Calculations on Rh₂Mg₃ (space group P3̄m1, #164) with HSE12s yield a density of states within about 0.2 eV of the Fermi level of 0.243 states/eV per atom.